{"compound": "monoclinic SnP2O7 (tin(IV) pyrophosphate)", "space_group": "P21/c", "system": "calculated at 600 K", "method": "r²SCAN", "κ_L,a [W/mK]": 1.6, "lattice contribution to the b-axis thermal conductivity [W/mK]": 1.4, "lattice thermal conductivity along [001] [W/mK]": 1.6}
{"compound": "Sc2Zr2Ag", "space_group": "I4/mmm", "system": "(110) surface, 4.5 Å film", "method": "HSE06", "calculated E_gap [eV]": 0.00}
{"compound": "PbSn(AsO4)2", "space_group": "C2/m", "method": "r²SCAN with spin–orbit coupling", "r2SCAN gap with SOC [eV]": 3.43}
{"compound": "orthorhombic PtCaSb", "space_group": "Pnma", "method": "r²SCAN", "real dielectric function ε_1(633 nm)": 5.6, "imaginary dielectric function ε_2(633 nm)": 8.3}
{"compound": "cubic PdRhSr6Ba2", "space_group": "Fm-3m", "method": "r²SCAN", "principal EFG component V_zz at the Ba site [×10²¹ V/m²]": 0.00, "principal EFG component V_zz at the Sr site [×10²¹ V/m²]": -7.86, "quadrupole asymmetry parameter for strontium": 0.00, "Sr quadrupolar coupling magnitude [MHz]": 57.9, "highest ν_NQR(Sr) [MHz]": 9.66, "principal EFG component V_zz at the Rh site [×10²¹ V/m²]": 0.00}
{"compound": "InCrO3", "space_group": "Pnma", "system": "(121) surface", "method": "r²SCAN", "surface ionization potential (IP) [eV]": 5.23}
{"compound": "Hf3Zr3In2", "space_group": "Pmmm", "system": "(100) surface, ending in Hf2In2 over HfZr3", "method": "r²SCAN", "WF [eV]": 3.87}
{"compound": "orthorhombic PtF4 (platinum tetrafluoride)", "space_group": "Fdd2", "system": "fluorine-site vacancy, 16b site (0.12, 0.09, 0.78)", "method": "r²SCAN with HSE06 band edges", "remark": "further charges may be stable", "full width at half maximum of the emission band at 300 K for hole capture at charge -1 [eV]": 0.37}
{"compound": "monoclinic MgCaLiSiN3", "space_group": "C2/m", "system": "positive charge carriers (holes)", "method": "r²SCAN with spin–orbit coupling", "(PF/τ)_max (300 K) [×10¹⁰ W/(m K² s)]": 7.4, "(PF/τ)_max (600 K) [×10¹⁰ W/(m K² s)]": 20, "(PF/τ)_max (900 K) [×10¹⁰ W/(m K² s)]": 31}
{"compound": "trigonal AlLaN2", "space_group": "P31", "method": "HSE06", "calculated minimum direct band gap [eV]": 3.31, "crystal density [g/cm^3]": 5.59}
{"compound": "hexagonal Os2Ba3LiO9", "space_group": "P63/mmc", "method": "r²SCAN", "free-carrier plasma energy without interband screening [eV]": 0.55, "lowest bare plasma energy over all polarisations [eV]": 0.45, "lowest plasmon energy [eV]": 0.48, "above-plasmon transparency window width [eV]": 0.57, "solar energy absorption of an opaque layer [%]": 77, "visible light transmission (VLT) through a 10 nm film [%]": 70}
{"compound": "monoclinic RuFeLaSrO6", "space_group": "Pc", "method": "r²SCAN+U", "density of states effective mass for electrons [m_0]": 6.3, "N_C (300 K) [cm^-3]": 4e+20, "energy difference from the first conduction band to the next with the same spin [eV]": 0.00, "effective hole mass [m_0]": 3.3, "valence-band density-of-states effective mass [m_0]": 6.9, "effective DOS N_v (T = 300 K) [cm^-3]": 4.5e+20}
{"compound": "Fr2AgCmF6", "space_group": "Fm-3m", "method": "r²SCAN shifted to the HSE06 gap", "energy at which direct absorption first reaches 10 per micrometre [eV]": 6.54, "589 nm absorption coefficient due to k-conserving transitions [per μm]": 0.00, "ideal solar cell efficiency for a 0.5 μm thick absorber with direct absorption only [%]": 0.0}
{"compound": "Ca3LaAl8", "space_group": "R3m", "method": "r²SCAN", "3d-projected local density of states at the Fermi level per eV per calcium atom": 0.37, "5d-projected local density of states at the Fermi level per eV per lanthanum atom": 0.70, "4f-projected local density of states at the Fermi level per eV per lanthanum atom": 0.073, "3p-projected local density of states at the Fermi level per eV per aluminum atom": 0.30}
{"compound": "monoclinic PbCa2SrBr8", "space_group": "P2/m", "method": "r²SCAN+rVV10 shifted to the HSE06 gap", "refractive index at 589 nm at 20° to the c axis": 1.91, "refractive index for 589 nm light polarised at an angle of 19° to the a-axis": 1.92, "n_b(589 nm)": 1.94}
{"compound": "Mg2ZnN2", "space_group": "I4/mmm", "system": "Zn vacancy, in equilibrium with the phases into which the crystal would decompose", "method": "r²SCAN with HSE06 band edges", "remark": "further charges may be stable", "E_f(q = -2, E_F = E_VBM) [eV]": 5.42}
{"compound": "LuRuZn4", "space_group": "F-43m", "method": "HSE06", "cell volume per atom [A^3/atom]": 15.3}
{"compound": "SiTe", "space_group": "C2", "system": "+0.5% uniaxial strain along [100]", "method": "HSE06+D3", "lattice parameter along the a axis [angstrom]": 8.784, "lattice parameter b [angstrom]": 4.067, "c-axis length [angstrom]": 7.399, "crystal density [g/cm^3]": 4.152, "mean distance to the closest neighbouring atom [angstrom]": 2.451, "shortest center-to-vertex distance in the Te coordination polyhedron [angstrom]": 2.523}
{"compound": "Cs2BaSn2Se4", "space_group": "C2/m", "method": "r²SCAN+rVV10", "distance between the nearest tin and selenium atoms [angstrom]": 2.63, "distance between the nearest barium and selenium atoms [angstrom]": 3.20, "distance between the nearest cesium and selenium atoms [angstrom]": 3.62}
{"compound": "monoclinic Bi2CaO4", "space_group": "C2/m", "system": "bismuth-site vacancy, growth conditions giving the lowest defect formation energy", "method": "r²SCAN with HSE06 band edges", "defect formation energy at mid-gap [eV]": 2.81}
{"compound": "trigonal PdMnTeO6", "space_group": "P312", "method": "r²SCAN+U", "heat of formation [eV atom⁻¹]": -1.22}
{"compound": "tetragonal Zn5Pd4Ni", "space_group": "P4/mmm", "method": "r²SCAN", "σ_abs/V for a small spherical nanoparticle in water at λ = 400–700 nm [μm²/μm³]": 26, "σ_abs/V for a small spherical nanoparticle in water at λ = 700–1350 nm [μm²/μm³]": 5.0}
{"compound": "hexagonal Fe2(SeO3)3 (ferric selenite)", "space_group": "P63/m", "system": "neutral iron-site vacancy, iron chemical potential at its upper limit", "method": "r²SCAN+U", "total magnetic moment change ΔM [μ_B]": 4}
{"compound": "orthorhombic ScMg3O4", "space_group": "Cmmm", "method": "r²SCAN", "cell volume per atom [A^3/atom]": 9.9}